DFT results

crystal & space group & case & method & result \\
\hline
Sr$_3$PtAl$_3$Ge$_2$ & P$\bar{6}$2m & - & r²SCAN & CIELAB lightness L* 78; CIELAB a* -3; b* 8; colour coordinate C* (CIELAB) 8 \\
SrAu10Zn2 & Fmmm & - & r²SCAN & gold 5d occupation number per atom 9.8; mean energy of the filled gold 5d states measured from the Fermi level -4.41 eV; zinc 3d occupation number per atom 10; mean energy of the filled zinc 3d states measured from the Fermi level -7.74 eV \\
Fe$_3$F$_8$·2H$_2$O & P$\bar{1}$ & - & r2SCAN+U & formation energy per atom -2.08 eV per atom \\
Pm-3m Rb3AuO(110) on Pm-3m SrTiO3(110) & - & - & r2SCAN+rVV10 with HSE06 band edges & valence band lineup (Rb$_3$AuO measured from SrTiO$_3$) 2.64 eV; conduction band lineup (Rb$_3$AuO measured from SrTiO$_3$) 0.277 eV \\
ZrSnS$_4$ & P2/m & - & rVV10 & K$_0$ 37 GPa \\
In2Ga4AlP7 & Imm2 & -1% uniaxial strain along [100] & r²SCAN & strain-induced change in total energy 0.879 meV atom⁻¹; applied uniaxial stress (σ > 0 for tension) -1.300 GPa \\
BaSnS$_3$ & Pnma & for T = 600 K & r2SCAN+rVV10 & cubic anharmonic force as a percentage of the harmonic force at classical thermal displacements 27; percentage of the inverse lifetime of heat-carrying phonons due to four-phonon collisions 9; off-diagonal contribution to lattice thermal conductivity in percent 16 \\
CaRu$_2$As$_2$ & I4/mmm & n-type conduction & HSE06+SOC & thermopower S with 1e+18 carriers/cm³ at 600 K -2 μV/K; thermopower S with 1e+19 carriers/cm³ at 600 K -2 μV/K; thermopower S with 1e+20 carriers/cm³ at 600 K -2 μV/K; thermopower S with 1e+21 carriers/cm³ at 600 K -1 μV/K \\
CsBaH$_3$ & Pnma & - & an estimate of Ce³⁺'s light (r2SCAN+U ΔSCF and a learned potential's force constants) & Ce(III) luminescence Stokes shift (est.) 0.33 eV; estimated FWHM of each of the two Ce³⁺ emission bands at 300 K 314 meV \\
Nb$_2$CuCS$_2$ & P3m1 & tungsten-on-niobium substitution (3-fold site), 1 of 8 replaced & HISS & near-Fermi-level density of states (DOS, window half-width ≈ 0.4 eV) 0.187 states/eV per atom \\
SrCu$_2$(TeO$_3$)$_2$Cl$_2$ & P2$_1$ & for T = 600 K & r²SCAN & a-axis lattice thermal conductivity 0.97 W m⁻¹ K⁻¹; κ$_{lat}$ (b axis) 0.90 W m⁻¹ K⁻¹; κ$_L$,c 0.97 W m⁻¹ K⁻¹ \\
ZnGaAsS & R3m & - & r2SCAN+rVV10 & G 42 GPa; modulus of elasticity in tension 106 GPa \\
MgPb$_2$S$_2$Se (11$\bar{2}$0) & P3m1 & film 10.1 angstroms in thickness & r2SCAN+rVV10 & valence band maximum below the vacuum level 4.80 eV \\
Al$_3$O$_4$F & Cc & - & r²SCAN & hole mass along an axis tilted 2° from [101] 2.0 mₑ; hole mass along an axis tilted 20° from [10$\bar{1}$] 4.6 mₑ; b-axis hole mass m$_h$,b 8.3 mₑ \\
Mg$_2$Zn$_5$Ga$_4$ & Immm & - & r²SCAN & intraband plasma frequency 5.06 eV; rms band velocity at the Fermi level 7.98 ×10⁵ m/s; ρλ 16.4 ×10⁻¹⁶ Ω m²; lowest plasma frequency ω$_p$ 4.97 eV; highest plasma frequency ω$_p$ in any direction 5.13 eV; resistivity–mean free path product along the best axis 15.1 ×10⁻¹⁶ Ω m² \\
InGaSSe & Pmn2$_1$ & - & GGA-PBEsol & a-axis lattice constant 3.884 Å; cell length b 4.526 Å; unit-cell edge length c 10.34 Å; crystallographic density D$_x$ 5.403 g/cm^3; mean NN distance 2.423 Å; shortest nearest-neighbor distance 2.317 Å \\
SrAg$_2$SnSi & I4mm & - & r²SCAN & tin electric field gradient (V$_{zz}$) 1.27 ×10²¹ V/m²; η of the EFG at Sn 0.00; silicon electric field gradient (V$_{zz}$) 1.94 ×10²¹ V/m²; η of the EFG at Si 0.00 \\
HgSnCl$_2$ & R$\bar{3}$m & 119Sn Mössbauer spectrum & r2SCAN+rVV10 & tin isomer shift referenced to SnO$_2$ or CaSnO$_3$ 4.41 mm/s; Sn quadrupole splitting -0.26 mm/s; tin electric field gradient (V$_{zz}$) 3.09 ×10²¹ V/m²; η of the EFG at Sn 0.00 \\
AgCrTeF$_2$ & P4/mmm & - & r²SCAN & phonon free energy F$_{ph}$(50 K) 35 meV atom⁻¹; phonon free energy F$_{ph}$(100 K) 30 meV atom⁻¹; phonon free energy F$_{ph}$(200 K) 10 meV atom⁻¹; phonon free energy F$_{ph}$(298 K) -21 meV atom⁻¹; phonon free energy F$_{ph}$(600 K) -157 meV atom⁻¹; phonon free energy F$_{ph}$(1000 K) -395 meV atom⁻¹ \\
WIrZn & P4/nmm & - & r²SCAN & G 104 GPa; modulus of elasticity in tension 270 GPa; negative ratio of transverse to axial strain 0.29; crystallographic density D$_x$ 16.8 g/cm^3; B 209 GPa; elastic anisotropy index Aᵁ 0.64 \\
LaMg$_7$Ag$_5$ & Imm2 & - & r²SCAN & resistivity × MFP, worst axis 18.9 ×10⁻¹⁶ Ω m² \\
AgCl$_2$Fr & Cmcm, orthorhombic & - & r2SCAN+rVV10 & mean Fr Bader volume 40.1 Å^3; mean Ag Bader volume 21.1 Å^3; mean Cl Bader volume 29.2 Å^3 \\
Li3TlRh2O6 & C2/m & - & HSE & computed electronic band gap 2.90 eV \\
Ni$_3$CoF$_8$ & C222 & - & r2SCAN+U & average on-site IFC (Ni) 227 N/m; average on-site IFC (Co) 227 N/m; average on-site IFC (F) 123 N/m \\